Crystal, Symmetry, Theory, Result
rhombohedral SnGeSeTe, R3m, PBEsol, cell volume V (hexagonal axes) 316.3 Å³; number of atoms in the cell 12; volume per atom 26.36 Å³
hexagonal YSc2Ga6, P6/mmm, r2SCAN, cell volume V 166.7 Å³; number of atoms in the cell 9
cubic Zr3ZnN, Pm-3m, MACE-MPA-0 (machine-learned potential), cell volume V (Z = 1) 87.17 Å³; volume per atom 17.43 Å³
trigonal Sr2GeSe3, P-3m1, PET-OMat-S (machine-learned potential), cell volume V 171.6 Å³; number of atoms in the cell 6
trigonal Ag2CuAl3, P3m1, PET-MAD-S 1.6 (machine-learned potential), cell volume V 93.24 Å³; number of atoms in the cell 6
trigonal ZnTc2O8, P-3, vdW-DF3-opt2, cell volume V (11 atoms) 172.2 Å³
trigonal Cs3KMoWO8, P3m1, AM05, cell volume V 302.5 Å³; number of formula units Z 1; volume per atom 21.61 Å³
orthorhombic InAu3Sn, Pmmn, PBEsol, cell volume V (10 atoms) 205.6 Å³; volume per atom 20.56 Å³